{"formula": "Pt5SeY3", "sg": "P4/nmm", "xc": "r²SCAN", "net magnetisation per formula unit [μB]": 0.00}
{"formula": "CCdN2", "sg": "R-3m", "xc": "HSE06+D3", "net magnetisation per formula unit [μB]": 0.00}
{"formula": "Br3I3LaRb3", "sg": "C2/c", "xc": "r²SCAN+rVV10", "net magnetisation per formula unit [μB]": 0.00}
{"formula": "O2Te", "sg": "P4_12_12", "xc": "r²SCAN", "net moment per formula unit [μB]": 0.00}
{"formula": "Gd2S3", "sg": "P4_2/nmc", "xc": "PBE", "total magnetic moment per formula unit [μB]": 0.00}
{"formula": "ThYZr", "sg": "I4mm", "xc": "r²SCAN", "total magnetic moment [μB/formula unit]": 0.00}
{"formula": "Sr10Cu5WMo4O30", "sg": "C2/m", "xc": "r²SCAN+U", "net magnetisation per formula unit [μB]": 0.00}
{"formula": "Co2CsS3", "sg": "Cmcm", "xc": "r²SCAN", "net magnetisation per formula unit [μB]": 0.00}
{"formula": "Al3CuSc2", "sg": "R-3m", "xc": "PBEsol", "total magnetic moment [μB/formula unit]": 0.00}
{"formula": "CTiZr", "sg": "F-43m", "xc": "r²SCAN", "total magnetization [μB per formula unit]": 0.00}
{"formula": "PtAu2Cl4", "sg": "C2/m", "xc": "r²SCAN+rVV10", "net magnetic moment [μB per formula unit]": 0.00}
{"formula": "B20 MnSi", "sg": "P213", "xc": "r²SCAN", "magnetic moment [μB/formula unit]": 2.0}
{"formula": "O6SrTi3", "sg": "P4/mmm", "xc": "PBEsol", "remark": "another spin order may be lower", "magnetic moment [μB per formula unit]": 1.86}
{"formula": "BaO6Ru2Sr", "sg": "Imm2", "xc": "LAK", "remark": "another spin order may be lower", "total magnetic moment [μB/formula unit]": 4.03}
{"formula": "YSiTe3", "sg": "P-31m", "xc": "HSE06+D3", "magnetic moment [μB/formula unit]": 0.00}
{"formula": "CrNiSe2", "sg": "P-31m", "xc": "PBEsol+SOC", "remark": "not the ground state", "magnetic moment [μB/formula unit]": 2.84}
{"formula": "CrN4NbZr2", "sg": "C2/m", "xc": "PBEsol", "remark": "another spin order may be lower", "total magnetic moment per formula unit [μB]": 1.98}
{"formula": "Al4Co3Pt", "sg": "R3", "xc": "HSE06", "remark": "another spin order may be lower", "total magnetic moment per formula unit [μB]": 4.99}
{"formula": "Ti2Si", "sg": "P63/mmc", "xc": "r²SCAN", "magnetic moment [μB/formula unit]": 0.00}
{"formula": "AlMnOs", "sg": "P3m1", "xc": "r²SCAN", "total magnetization [μB per formula unit]": 0.00}
{"formula": "AuSb4Te7", "sg": "P-3m1", "xc": "HSE06+D3", "total spin moment [μB per formula unit]": 0.00}
{"formula": "Cu3Po4Ta", "sg": "P-43m", "xc": "r²SCANh", "magnetic moment per formula unit [μB]": 0.00}
{"formula": "MgAl2O4", "sg": "P21/m", "xc": "r²SCAN", "net magnetisation per formula unit [μB]": 0.00}
{"formula": "BiLiS2", "sg": "Fd-3m", "xc": "r²SCAN+rVV10", "magnetic moment [μB per formula unit]": 0.00}
{"formula": "delafossite CuFeO2", "sg": "R-3m", "xc": "B3LYP", "remark": "in its own antiferromagnetic order", "magnetic moment per formula unit [μB]": 0.00}
{"formula": "Ca15GeNaO64Y31", "sg": "R3m", "xc": "r²SCAN", "total magnetic moment per formula unit [μB]": 0.00}
{"formula": "Ho2Pd2Pb", "sg": "P4/mbm", "xc": "r²SCAN", "remark": "4f moments left out", "magnetic moment [μB/formula unit]": 0.00}
{"formula": "Zr2P", "sg": "I4/mcm", "xc": "r²SCAN", "total magnetic moment per formula unit [μB]": 0.00}
{"formula": "W2Te3Se", "sg": "R3m", "xc": "r²SCAN+rVV10", "net magnetisation per formula unit [μB]": 0.00}
{"formula": "S2Sc5Se6", "sg": "Immm", "xc": "r²SCAN+rVV10", "magnetic moment [μB per formula unit]": 0.00}
{"formula": "B4Mn", "sg": "Immm", "xc": "OFR2", "remark": "other calculations of this phase find no net moment", "total magnetic moment [μB per formula unit]": 0.59}
{"formula": "Ge2MoO6", "sg": "C2/c", "xc": "r²SCAN+U", "magnetic moment [μB/formula unit]": 2.00}